DFT results

Ag(HF$_{2}$)F$_{2}$ (space group Cmcm, no. 63) / r2SCAN+rVV10 shifted to the HSE06 gap / onset of direct absorption at 1 per μm 3.01 eV / calculated onset above band gap 0.01 eV / onset of direct absorption at 10 per μm 4.27 eV / direct absorption at 589 nm 0.00 per μm / efficiency of an ideal solar cell 0.5 μm thick by direct absorption 4.4 %
CsTl$_{2}$Sb$_{2}$Cl$_{9}$ (space group P-3m1, no. 164) / r2SCAN+rVV10 shifted to the HSE06 gap / onset of direct absorption at 1 per μm 2.89 eV / calculated onset above band gap 0.22 eV / onset of direct absorption at 10 per μm 3.10 eV / direct absorption at 589 nm 0.00 per μm / efficiency of an ideal solar cell 0.5 μm thick by direct absorption 5.3 %
CaBi2Ta2O9 (space group Cmc21) / r2SCAN shifted to the HSE06 gap / onset of direct absorption at 1 per μm 4.75 eV / calculated onset above band gap 0.48 eV / onset of direct absorption at 10 per μm 5.21 eV / direct absorption at 589 nm 0.00 per μm / efficiency of an ideal solar cell 0.5 μm thick by direct absorption 0.0 %
CaBi$_{2}$O$_{4}$ (space group C2/c, no. 15) / r2SCAN shifted to the HSE06 gap / onset of direct absorption at 1 per μm 3.84 eV / calculated onset above band gap 0.17 eV / onset of direct absorption at 10 per μm 4.24 eV / direct absorption at 589 nm 0.00 per μm / efficiency of an ideal solar cell 0.5 μm thick by direct absorption 0.2 %
GaAlCrF$_{6}$ (space group C2, no. 5) / r2SCAN+U shifted to the HSE06 gap / onset of direct absorption at 1 per μm 4.33 eV / calculated onset above band gap 0.10 eV / onset of direct absorption at 10 per μm 7.04 eV / direct absorption at 589 nm 0.00 per μm / efficiency of an ideal solar cell 0.5 μm thick by direct absorption 0.0 %
Ba3LaInS6 (space group R-3c) / r2SCAN+rVV10 shifted to the HSE06 gap / onset of direct absorption at 1 per μm 3.51 eV / calculated onset above band gap 0.18 eV / onset of direct absorption at 10 per μm 3.79 eV / direct absorption at 589 nm 0.00 per μm / efficiency of an ideal solar cell 0.5 μm thick by direct absorption 1.3 %
RbAg2IrCl6 (space group R-3) / r2SCAN+rVV10 shifted to the HSE06 gap / onset of direct absorption at 1 per μm 3.79 eV / calculated onset above band gap 0.09 eV / onset of direct absorption at 10 per μm 5.52 eV / direct absorption at 589 nm 0.00 per μm / efficiency of an ideal solar cell 0.5 μm thick by direct absorption 0.3 %
C$_{10}$H$_{13}$N$_{5}$OS (space group C2, no. 5) / r2SCAN+rVV10 shifted to the HSE06 gap / onset of direct absorption at 1 per μm 4.07 eV / calculated onset above band gap 0.07 eV / onset of direct absorption at 10 per μm 4.09 eV / direct absorption at 589 nm 0.00 per μm / efficiency of an ideal solar cell 0.5 μm thick by direct absorption 0.0 %
tavorite-type Fe(SO$_{4}$)(OH) (space group C2/c, no. 15) / r2SCAN+U shifted to the HSE06 gap / onset of direct absorption at 1 per μm 3.91 eV / calculated onset above band gap 0.11 eV / onset of direct absorption at 10 per μm 4.05 eV / direct absorption at 589 nm 0.00 per μm / efficiency of an ideal solar cell 0.5 μm thick by direct absorption 0.1 %
C$_{14}$H$_{30}$N$_{8}$O$_{4}$Pt (space group P-1, no. 2) / r2SCAN+rVV10 shifted to the HSE06 gap / onset of direct absorption at 1 per μm 3.62 eV / calculated onset above band gap 0.07 eV / onset of direct absorption at 10 per μm 3.63 eV / direct absorption at 589 nm 0.00 per μm / efficiency of an ideal solar cell 0.5 μm thick by direct absorption 0.8 %
Rb$_{2}$CuTaS$_{4}$ (space group Fddd, no. 70) / r2SCAN+rVV10 shifted to the HSE06 gap / onset of direct absorption at 1 per μm 3.62 eV / calculated onset above band gap 0.21 eV / onset of direct absorption at 10 per μm 3.81 eV / direct absorption at 589 nm 0.00 per μm / efficiency of an ideal solar cell 0.5 μm thick by direct absorption 0.8 %
K$_{2}$ZnO$_{2}$ (space group Ibam, no. 72) / r2SCAN shifted to the HSE06 gap / onset of direct absorption at 1 per μm 3.79 eV / calculated onset above band gap 0.08 eV / onset of direct absorption at 10 per μm 4.62 eV / direct absorption at 589 nm 0.00 per μm / efficiency of an ideal solar cell 0.5 μm thick by direct absorption 0.3 %
K2MnSnCl6 (space group P-1) / r2SCAN+U+rVV10 shifted to the HSE06 gap / onset of direct absorption at 1 per μm 3.92 eV / calculated onset above band gap 0.19 eV / onset of direct absorption at 10 per μm 4.20 eV / direct absorption at 589 nm 0.00 per μm / efficiency of an ideal solar cell 0.5 μm thick by direct absorption 0.1 %
C$_{6}$H$_{3}$Ag$_{2}$ClO$_{4}$S (space group P2$_{1}$/c, no. 14) / r2SCAN+rVV10 shifted to the HSE06 gap / onset of direct absorption at 1 per μm 3.64 eV / calculated onset above band gap 0.53 eV / onset of direct absorption at 10 per μm 4.18 eV / direct absorption at 589 nm 0.00 per μm / efficiency of an ideal solar cell 0.5 μm thick by direct absorption 1.0 %
FeC$_{2}$O$_{4}$·2H$_{2}$O (space group C2/c, no. 15) / r2SCAN+U+rVV10 shifted to the HSE06 gap / onset of direct absorption at 1 per μm 4.23 eV / calculated onset above band gap 1.41 eV / onset of direct absorption at 10 per μm 5.66 eV / direct absorption at 589 nm 0.00 per μm / efficiency of an ideal solar cell 0.5 μm thick by direct absorption 0.7 %
C$_{20}$H$_{28}$N$_{2}$O$_{4}$ (space group P-1, no. 2) / r2SCAN+rVV10 shifted to the HSE06 gap / onset of direct absorption at 1 per μm 3.70 eV / calculated onset above band gap 0.15 eV / onset of direct absorption at 10 per μm 3.70 eV / direct absorption at 589 nm 0.00 per μm / efficiency of an ideal solar cell 0.5 μm thick by direct absorption 0.5 %
CsBF$_{4}$ (space group Pnma, no. 62) / r2SCAN shifted to the HSE06 gap / onset of direct absorption at 1 per μm 10.76 eV / calculated onset above band gap 0.72 eV / onset of direct absorption at 10 per μm 11.26 eV / direct absorption at 589 nm 0.00 per μm / efficiency of an ideal solar cell 0.5 μm thick by direct absorption 0.0 %
CaCu$_{3}$(P$_{2}$O$_{7}$)$_{2}$ (space group P2$_{1}$/c, no. 14) / r2SCAN shifted to the HSE06 gap / onset of direct absorption at 1 per μm 3.95 eV / calculated onset above band gap 0.04 eV / onset of direct absorption at 10 per μm 4.25 eV / direct absorption at 589 nm 0.00 per μm / efficiency of an ideal solar cell 0.5 μm thick by direct absorption 0.0 %
NH$_{4}$MnPO$_{4}$·H$_{2}$O (space group Pmn2$_{1}$, no. 31) / r2SCAN+U+rVV10 shifted to the HSE06 gap / onset of direct absorption at 1 per μm 6.33 eV / calculated onset above band gap 1.39 eV / onset of direct absorption at 10 per μm 7.71 eV / direct absorption at 589 nm 0.00 per μm / efficiency of an ideal solar cell 0.5 μm thick by direct absorption 0.0 %
LaNiF$_{5}$ (space group C2/c, no. 15) / r2SCAN+U shifted to the HSE06 gap / onset of direct absorption at 1 per μm 6.53 eV / calculated onset above band gap 0.16 eV / onset of direct absorption at 10 per μm 7.14 eV / direct absorption at 589 nm 0.00 per μm / efficiency of an ideal solar cell 0.5 μm thick by direct absorption 0.0 %
Na$_{2}$Zn(SeO$_{4}$)$_{2}$·2H$_{2}$O (space group P-1, no. 2) / r2SCAN shifted to the HSE06 gap / onset of direct absorption at 1 per μm 6.09 eV / calculated onset above band gap 0.64 eV / onset of direct absorption at 10 per μm 6.75 eV / direct absorption at 589 nm 0.00 per μm / efficiency of an ideal solar cell 0.5 μm thick by direct absorption 0.0 %
SO$_{2}$ClF (space group Pca2$_{1}$, no. 29) / r2SCAN+rVV10 shifted to the HSE06 gap / onset of direct absorption at 1 per μm 6.98 eV / calculated onset above band gap 0.23 eV / onset of direct absorption at 10 per μm 7.57 eV / direct absorption at 589 nm 0.00 per μm / efficiency of an ideal solar cell 0.5 μm thick by direct absorption 0.0 %
Tl$_{2}$ZnFeF$_{6}$ (space group Immm, no. 71) / r2SCAN+U shifted to the HSE06 gap / onset of direct absorption at 1 per μm 4.98 eV / calculated onset above band gap 1.78 eV / onset of direct absorption at 10 per μm 5.22 eV / direct absorption at 589 nm 0.00 per μm / efficiency of an ideal solar cell 0.5 μm thick by direct absorption 0.0 %
RaPa(PO4)2 (space group C2/c) / r2SCAN shifted to the HSE06 gap / onset of direct absorption at 1 per μm 3.68 eV / calculated onset above band gap 0.32 eV / onset of direct absorption at 10 per μm 7.12 eV / direct absorption at 589 nm 0.00 per μm / efficiency of an ideal solar cell 0.5 μm thick by direct absorption 0.6 %
Tl2ZnBr3Cl (space group P21/m) / r2SCAN+rVV10 shifted to the HSE06 gap / onset of direct absorption at 1 per μm 4.33 eV / calculated onset above band gap 0.17 eV / onset of direct absorption at 10 per μm 4.74 eV / direct absorption at 589 nm 0.00 per μm / efficiency of an ideal solar cell 0.5 μm thick by direct absorption 0.0 %
PbCu$_{3}$TeO$_{7}$ (space group Pnma, no. 62) / r2SCAN shifted to the HSE06 gap / onset of direct absorption at 1 per μm 3.02 eV / calculated onset above band gap 0.34 eV / onset of direct absorption at 10 per μm 3.40 eV / direct absorption at 589 nm 0.00 per μm / efficiency of an ideal solar cell 0.5 μm thick by direct absorption 4.3 %
Yb$_{2}$O$_{2}$(CN$_{2}$) (space group P-3m1, no. 164) / r2SCAN shifted to the HSE06 gap / onset of direct absorption at 1 per μm 4.10 eV / calculated onset above band gap 0.09 eV / onset of direct absorption at 10 per μm 4.45 eV / direct absorption at 589 nm 0.00 per μm / efficiency of an ideal solar cell 0.5 μm thick by direct absorption 0.0 %
AgRhF$_{4}$ (space group C2/c, no. 15) / r2SCAN shifted to the HSE06 gap / onset of direct absorption at 1 per μm 3.45 eV / calculated onset above band gap 0.21 eV / onset of direct absorption at 10 per μm 3.79 eV / direct absorption at 589 nm 0.00 per μm / efficiency of an ideal solar cell 0.5 μm thick by direct absorption 1.4 %
Ag$_{4}$P$_{2}$S$_{7}$ (space group C2/c, no. 15) / r2SCAN shifted to the HSE06 gap / onset of direct absorption at 1 per μm 3.32 eV / calculated onset above band gap 0.42 eV / onset of direct absorption at 10 per μm 3.67 eV / direct absorption at 589 nm 0.00 per μm / efficiency of an ideal solar cell 0.5 μm thick by direct absorption 2.4 %
TlGeCl$_{3}$ (space group P2$_{1}$/m, no. 11) / r2SCAN+rVV10 shifted to the HSE06 gap / onset of direct absorption at 1 per μm 4.00 eV / calculated onset above band gap 0.03 eV / onset of direct absorption at 10 per μm 4.32 eV / direct absorption at 589 nm 0.00 per μm / efficiency of an ideal solar cell 0.5 μm thick by direct absorption 0.0 %
KAuH$_{2}$ (space group Pnma, no. 62) / r2SCAN shifted to the HSE06 gap / onset of direct absorption at 1 per μm 3.43 eV / calculated onset above band gap 0.39 eV / onset of direct absorption at 10 per μm 3.54 eV / direct absorption at 589 nm 0.00 per μm / efficiency of an ideal solar cell 0.5 μm thick by direct absorption 1.4 %
Rb$_{4}$Sm$_{3}$BiS$_{8}$ (space group R-3m, no. 166) / r2SCAN+rVV10 shifted to the HSE06 gap (remark: 4f levels left out) / onset of direct absorption at 1 per μm 3.53 eV / calculated onset above band gap 0.43 eV / onset of direct absorption at 10 per μm 3.95 eV / direct absorption at 589 nm 0.00 per μm / efficiency of an ideal solar cell 0.5 μm thick by direct absorption 1.0 %